First-principles data

Q: What does r2SCAN give for Mn3CdB (space group Pm-3m)?
A: The net moment is 2.0 μB/atom.

Task: estimate the r2SCAN result for La2IrPtZn4 (space group Amm2).
Answer: states at the Fermi level 0.45 per eV per atom

Q: What does r2SCAN give for Ti5GaSb3 (space group P6_3/mcm, No. 193)?
A: The reflectance (450 nm) is 44 %, the reflectance (550 nm) is 47 %, the reflectance (633 nm) is 51 % and the reflectance (650 nm) is 52 %.

Task: estimate the r2SCAN+rVV10 result for C12H10O4S2 (space group P-1).
Answer: electrons per atom (filled shells, S 3p) 3.7 and band centre from the valence band top (filled shells, S 3p) -3.76 eV

Task: estimate the r2SCAN result for Ca3Ta2O8 (space group I4_1/a, No. 88).
Answer: highest mode slope 5.3 cm-1/GPa, highest mode Gruneisen parameter 0.81, least Gruneisen parameter of modes from 50 cm-1 -0.9 and bulk modulus 130 GPa

Task: estimate the r2SCAN result for La13Au2 (space group P-1, No. 2).
Answer: energy of formation -0.2 eV/atom

Q: What does r2SCAN+U+rVV10 give for FeAuBr4 (space group P-42c, No. 112)?
A: The energy above hull is 130 meV/atom, the density is 5.22 g/cm³ and the formation energy with spin-orbit coupling is -0.352 eV/atom.

Q: What does HSE06 give for In_Cd in CdZnO2 (space group Cmmm, No. 65) (1 in every 8 substituted)?
A: The calculated widest gap near the Fermi level is 1.325 eV and the calculated gap between filled and empty levels is 0.000 eV.

Q: What does r2SCAN give for titanium diantimonide (space group I4/mcm, No. 140)?
A: The unscreened plasma energy of free electrons is 1.63 eV, the lowest plasmon is 17.48 eV, the sunlight absorbed by an opaque piece is 45 %, the daylight through a 10 nm film is 16 %, the width of hyperbolic range is 0.00 eV and the mean interband ε2 from 800 to 2500 nm is 28.

Task: estimate the HSE06 result for CaMgSn (space group P4/nmm, No. 129).
Answer: calculated band gap 0.1 eV

Task: estimate the optB88-vdW result for BaMg2PtAu (space group I4mm, No. 107).
Answer: density of states within about 0.2 eV of the Fermi level 0.419 states/eV per atom

Q: What does r2SCAN give for CaHfRuO6 (space group P-31c, No. 163)?
A: The site moments (Ru) is 1.14 μB and the site moments (O) is 0.06 μB.

Task: estimate the HSE06 result for Al4PAsSb2 (space group Pmm2, No. 25).
Answer: calculated smallest direct gap 1.605 eV

Q: What does LDA give for Ga3In2SbN3As3 (space group P31m, No. 157)?
A: The density of states within about 0.4 eV of the Fermi level is 0.284 states/eV per atom.

Q: What does r2SCAN give for trinickel carbide (space group P6_322, No. 182)?
A: The mean Bader charge (Ni) is 0.31 e and the mean Bader charge (C) is -0.92 e.

Task: estimate the r2SCAN with HSE06 band edges result for Sb_Sn in MgSn(BO3)2 (space group R-3, No. 148).
Answer: zero phonon line (hole capture at charge -1) 3.94 eV, relaxation energy (hole capture at charge -1) 1.24 eV, mean phonon energy (hole capture at charge -1) 82 meV, lower bound on the Huang Rhys factor (hole capture at charge -1) 15.1, classical barrier to nonradiative capture (hole capture at charge -1) 1.46 eV and emission peak if radiative (hole capture at charge -1) 2.70 eV

Q: What does r2SCAN+U give for Co2Fe3W(PO4)6 (space group R3, No. 146)?
A: The mean electron mass is 23.00 m_e.

Q: What does r2SCAN give for kyawthuite (bismuth antimonate)?
A: The shear modulus is 64 GPa and the Young's modulus is 159 GPa.

Q: What does r2SCAN with spin–orbit coupling give for holes in cubic perovskite CsCaBr3 (space group Pm-3m)?
A: The Seebeck coefficient at 900 K (doping 1e+18 per cm³) is 803 μV/K, the Seebeck coefficient at 900 K (doping 1e+19 per cm³) is 605 μV/K, the Seebeck coefficient at 900 K (doping 1e+20 per cm³) is 407 μV/K and the Seebeck coefficient at 900 K (doping 1e+21 per cm³) is 214 μV/K.

Task: estimate the r2SCAN result for Na3Dy2HoS6 (space group C2/m, No. 12).
Answer: hole mass (along a) 0.78 m_e, hole mass (along b) 0.78 m_e and hole mass (normal to the ab plane) 2.7 m_e

Q: What does r2SCAN+rVV10 give for manganese disulphide (space group P-3m1, No. 164) (temperature: 600 K)?
A: The median speed (heat carriers along the best direction) is 2.8 km/s and the median lifetime (heat carriers along the best direction) is 7.4 ps.

Q: What does r2SCAN+rVV10 give for BiSb3S6 (space group P2_1/m, No. 11)?
A: The elastic constant (C46) is 8.0 GPa.

Task: estimate the r2SCAN result for L12 Fe3Ni (space group Pm-3m).
Answer: largest atomic moment 2.94 μB, magnetisation 2.29 T, size of the spin polarisation at Fermi level 74 % and lead of parallel spins over the best other order 110 meV per magnetic atom

Q: What does r2SCAN give for an isolated Si impurity in Al3TiN4 (space group Pm-3m, No. 221) (remark: it replaces Ti)?
A: The heat of solution at saturation is 0.74 eV and the change of volume is -4.9 Å³ per solute atom.

Task: estimate the r2SCAN result for LiCaSnN (space group I4mm).
Answer: resistivity times mean free path along worst axis 70.3 ×10⁻¹⁶ Ω m²

Task: estimate the OFR2 result for YLu2Au3 (space group P4/mmm, No. 123).
Answer: energy of formation -0.9 eV/atom

Q: What does r2SCAN give for SnSi (space group F-43m, No. 216)?
A: The density is 4.48 g/cm³ and the cohesive energy is 3.81 eV/atom.

Q: What does r2SCAN+rVV10 and r2SCAN give for gallium sesquitelluride (space group Cc, No. 9) (remark: signs depend on the cell's orientation)?
A: The piezoelectric strain coefficient (d31) is -0.6 pC/N, the piezoelectric strain coefficient (d32) is -1.4 pC/N, the piezoelectric strain coefficient (d33) is -0.3 pC/N and the piezoelectric strain coefficient (d35) is -0.1 pC/N.

Q: What does r2SCAN+rVV10 shifted to the HSE06 gap give for C14H15N3OS (space group P21)?
A: The refractive index at long wavelengths is 1.82, the electronic permittivity is 3.30, the refractive index at 589 nm is 1.87, the birefringence at long wavelengths is 0.305, the birefringence at 589 nm is 0.355 and the Abbe number is 20.

Task: estimate the PBEsol result for Cd3HgTe4 (space group Pmm2, No. 25).
Answer: hole mass (harmonic mean over directions) 0.075 m_e

Task: estimate the r2SCAN+rVV10 result for LiInSnSe4 (space group I-4, No. 82).
Answer: calculated band gap 1.8 eV

Q: What does HSE06 give for K2CdPt2O6 (space group C2/m, No. 12)?
A: The calculated least direct gap is 3.41 eV, the calculated band gap with spin-orbit coupling is 3.17 eV and the calculated least direct gap with spin-orbit coupling is 3.39 eV.